Simulation summary

Formula, Space group, Theory, Remark, Result
K2TeO3, "P63, #173", PBE, -, total magnetic moment 0.00 μB per formula unit
LiSnI3, R-3, optB86b-vdW, -, total spin moment 0.00 μB per formula unit
Ti2Co3Ga, "P-3m1, #164", WC, -, net magnetic moment per formula unit 1.96 μB
Y2SeI2, "P-3m1, #164", r2SCAN+rVV10, -, total magnetic moment 0.00 μB/formula unit
RbLa2I5, "I4/mcm, #140", r2SCAN+rVV10, -, magnetic moment per formula unit 0.00 μB
RuNi7, Fm-3m, HSE06, -, magnetic moment per formula unit 8.82 μB
RbMn2Cd2P3, "R3m, #160", r2SCAN+rVV10, -, net magnetic moment 0.00 μB/formula unit
AgCu3Cl4, "I-42m, #121", r2SCAN, -, total magnetic moment 0.00 μB/formula unit
SmMn2Ge2, "I4/mmm, #139", PBEsol+SOC, other calculations of this phase find no net moment, magnetic moment 9.51 μB/formula unit
Si3N4, "R-3, #148", r2SCAN, -, total spin moment per formula unit 0.00 μB
PdSnTe, "F-43m, #216", r2SCAN, -, net moment per formula unit 0.00 μB
Ga4SnO8, P2/m, r2SCAN+rVV10, -, net moment per formula unit 0.00 μB
BaSb2, P21/m, r2SCAN+rVV10, -, total magnetic moment per formula unit 0.00 μB
ZnSi3C2N2, "P-4m2, #115", r2SCAN, -, net moment per formula unit 0.00 μB
Na4CdO3, "Imm2, #44", r2SCAN+rVV10, -, magnetic moment 0.00 μB per formula unit
KHg2NbMo2Te2Se4, "Cm, #8", r2SCAN+rVV10, -, total magnetic moment 0.00 μB/formula unit
Cu2Ta4O11, "P21, #4", r2SCAN+U, -, magnetic moment per formula unit 0.00 μB
MgHg3Te4, "I-42m, #121", r2SCAN+rVV10, -, total spin moment per formula unit 0.00 μB
SrMgTl2, "Fm-3m, #225", PBEsol, -, magnetic moment 0.00 μB/formula unit
ScAlRhTa3O6F12, P-1, r2SCAN+rVV10, -, net moment 0.00 μB/formula unit
Ni8Ga4N, "P4/mmm, #123", r2SCAN, -, net magnetic moment 0.00 μB/formula unit
NiAs-type CrSb, -, r2SCAN, other calculations of this phase find no net moment, magnetic moment 3.00 μB per formula unit
NaLiZnBr4, "Pc, #7", r2SCAN+rVV10, -, magnetic moment 0.00 μB/formula unit
CuC3NH4I, "P-1, #2", r2SCAN+rVV10, -, total magnetic moment per formula unit 0.00 μB
InAl2Sb3, Amm2, r2SCAN+rVV10, -, net moment per formula unit 0.00 μB
Fe2HfO4, "I41/a, #88", r2SCAN, -, net moment per formula unit 0.00 μB
Fe3Mo2O10, "P-1, #2", r2SCAN+U, -, net magnetic moment per formula unit 0.00 μB
CoPdNi5, "R3m, #160", r2SCAN, another spin order may be lower, magnetic moment 5.94 μB/formula unit
CrTi3Se6S2, "P-3m1, #164", r2SCAN+rVV10, the magnetic order is undecided, total spin moment 2.22 μB/formula unit
BaPdSc4O4(OH)8, "P-1, #2", r2SCAN+rVV10, -, net moment 0.00 μB per formula unit
Ge4SeS3, "P-1, #2", r2SCAN+rVV10, -, magnetic moment 0.00 μB per formula unit
Na6Co2O5, "P42/mnm, #136", r2SCAN+U, -, magnetic moment 0.00 μB/formula unit